With r²SCAN, we obtain for HfTi2C2 in R-3m a Ti NQCC (absolute value) of 8.65 MHz, a position of the highest-frequency peak in the titanium NQR spectrum of 1.85 MHz, a Vzz at the C nucleus of 0.38 ×10²¹ V/m² and an EFG asymmetry parameter η at the C site of 0.00.
With r²SCAN, we obtain for Ba4Zn4Al in P42/n a Zn NQCC (absolute value) of 15.4 MHz, a position of the highest-frequency peak in the zinc NQR spectrum of 4.63 MHz, a Vzz at the Al nucleus of 0.92 ×10²¹ V/m², an EFG asymmetry parameter η at the Al site of 0.00, an Al NQCC (absolute value) of 3.26 MHz and a position of the highest-frequency peak in the aluminum NQR spectrum of 0.978 MHz.
With r2SCAN+rVV10, we obtain for C7H5I2O2Re in C2/m an O NQCC (absolute value) of 0.377 MHz and a position of the highest-frequency peak in the oxygen NQR spectrum of 0.105 MHz.
Calculations on InVF3 in C2/m with r2SCAN+U+rVV10 yield a V NQCC (absolute value) of 2.97 MHz and a position of the highest-frequency peak in the vanadium NQR spectrum of 0.636 MHz.
With r2SCAN+rVV10, we obtain for Cs3K3CaBr8 in R-3m a K NQCC (absolute value) of 1.38 MHz, a position of the highest-frequency peak in the potassium NQR spectrum of 0.704 MHz, a Vzz at the Ca nucleus of 0.28 ×10²¹ V/m², an EFG asymmetry parameter η at the Ca site of 0.00, a Ca NQCC (absolute value) of 0.279 MHz and a position of the highest-frequency peak in the calcium NQR spectrum of 0.060 MHz.
Calculations on KGdTa2O7 in P4/mmm with r²SCAN yield a Gd NQCC (absolute value) of 141 MHz, a position of the highest-frequency peak in the gadolinium NQR spectrum of 70.5 MHz, a Vzz at the Ta nucleus of -15.3 ×10²¹ V/m², an EFG asymmetry parameter η at the Ta site of 0.00, a Ta NQCC (absolute value) of 1176 MHz and a position of the highest-frequency peak in the tantalum NQR spectrum of 252 MHz.
With r2SCAN+rVV10, we obtain for RbSrBiCl6 in P-31c a Sr NQCC (absolute value) of 15.6 MHz, a position of the highest-frequency peak in the strontium NQR spectrum of 2.59 MHz, a Vzz at the Bi nucleus of 1.44 ×10²¹ V/m², an EFG asymmetry parameter η at the Bi site of 0.00, a Bi NQCC (absolute value) of 14.7 MHz and a position of the highest-frequency peak in the bismuth NQR spectrum of 2.45 MHz.
Calculations on C10H14N2O8P2Zn2 in P21/c with r2SCAN+rVV10 yield a Zn NQCC (absolute value) of 3.52 MHz, a position of the highest-frequency peak in the zinc NQR spectrum of 0.950 MHz, a Vzz at the P nucleus of -1.08 ×10²¹ V/m² and an EFG asymmetry parameter η at the P site of 0.34.
With r²SCAN, we obtain for TiNbAl2 in I-4m2 a Nb NQCC (absolute value) of 86.6 MHz and a position of the highest-frequency peak in the niobium NQR spectrum of 14.4 MHz.
Calculations on Rb2NaLiSe2 in Ibam with r2SCAN+rVV10 yield a Na NQCC (absolute value) of 1.59 MHz, a position of the highest-frequency peak in the sodium NQR spectrum of 0.866 MHz, a Vzz at the Li nucleus of -0.04 ×10²¹ V/m², an EFG asymmetry parameter η at the Li site of 0.86, a Li NQCC (absolute value) of 0.038 MHz and a position of the highest-frequency peak in the lithium NQR spectrum of 0.021 MHz.
With r²SCAN, we obtain for La2H2TeSe in P-3m1 a H NQCC (absolute value) of 0.024 MHz, a position of the highest-frequency peak in the hydrogen NQR spectrum of 0.018 MHz, a Vzz at the Te nucleus of 7.62 ×10²¹ V/m², an EFG asymmetry parameter η at the Te site of 0.00, a Vzz at the Se nucleus of 2.37 ×10²¹ V/m² and an EFG asymmetry parameter η at the Se site of 0.00.
With r2SCAN+rVV10, we obtain for Cs2KAmCl6 in Fm-3m a K NQCC (absolute value) of 0.189 MHz, a position of the highest-frequency peak in the potassium NQR spectrum of 0.094 MHz, a Vzz at the Cl nucleus of 1.81 ×10²¹ V/m², an EFG asymmetry parameter η at the Cl site of 0.30, a Cl NQCC (absolute value) of 3.57 MHz and a position of the highest-frequency peak in the chlorine NQR spectrum of 1.81 MHz.
With r²SCAN, we obtain for KEuFeH6 in F-43m a H NQCC (absolute value) of 0.058 MHz and a position of the highest-frequency peak in the hydrogen NQR spectrum of 0.046 MHz.
With r²SCAN, we obtain for Ba2Pt4InGa3 in P-4m2 an In NQCC (absolute value) of 13.0 MHz and a position of the highest-frequency peak in the indium NQR spectrum of 2.17 MHz.
With r²SCAN, we obtain for Hf2Ni2GaSb in I-42d a Ni NQCC (absolute value) of 12.0 MHz, a position of the highest-frequency peak in the nickel NQR spectrum of 6.87 MHz, a Vzz at the Ga nucleus of -1.51 ×10²¹ V/m², an EFG asymmetry parameter η at the Ga site of 0.00, a Ga NQCC (absolute value) of 6.25 MHz and a position of the highest-frequency peak in the gallium NQR spectrum of 3.12 MHz.
With r2SCAN+rVV10, we obtain for PbCdIn2Cl6 in P4mm an In NQCC (absolute value) of 10.7 MHz and a position of the highest-frequency peak in the indium NQR spectrum of 1.77 MHz.
With r2SCAN+rVV10, we obtain for SbBO3 in C2/c a B NQCC (absolute value) of 2.66 MHz and a position of the highest-frequency peak in the boron NQR spectrum of 1.34 MHz.
Calculations on Ba4CaCu2Cr4F28 in C2 with r2SCAN+U yield a Cu NQCC (absolute value) of 96.1 MHz and a position of the highest-frequency peak in the copper NQR spectrum of 52.3 MHz.
With r2SCAN+rVV10, we obtain for CaHAsO4·2H2O in Cc an As NQCC (absolute value) of 75.5 MHz and a position of the highest-frequency peak in the arsenic NQR spectrum of 39.7 MHz.
Calculations on Mg2Ir2Ga in Immm with r²SCAN yield a Ga NQCC (absolute value) of 77.9 MHz and a position of the highest-frequency peak in the gallium NQR spectrum of 40.9 MHz.
With r2SCAN+rVV10, we obtain for ZnGa2Te4 in I-42m a Ga NQCC (absolute value) of 0.754 MHz, a position of the highest-frequency peak in the gallium NQR spectrum of 0.377 MHz, a Vzz at the Te nucleus of -32.0 ×10²¹ V/m² and an EFG asymmetry parameter η at the Te site of 0.48.
Calculations on Cu5Mn2(PO4)4(OH)2 in P-1 with r2SCAN+U yield a H NQCC (absolute value) of 0.263 MHz and a position of the highest-frequency peak in the hydrogen NQR spectrum of 0.200 MHz.
Calculations on LaMnNi4 in Cmmm with r²SCAN yield a Mn NQCC (absolute value) of 57.8 MHz and a position of the highest-frequency peak in the manganese NQR spectrum of 15.4 MHz.
Calculations on ZrNiPd in C2/m with r²SCAN yield a Ni NQCC (absolute value) of 23.2 MHz, a position of the highest-frequency peak in the nickel NQR spectrum of 11.8 MHz, a Vzz at the Pd nucleus of -6.48 ×10²¹ V/m², an EFG asymmetry parameter η at the Pd site of 0.14, a Pd NQCC (absolute value) of 103 MHz and a position of the highest-frequency peak in the palladium NQR spectrum of 30.9 MHz.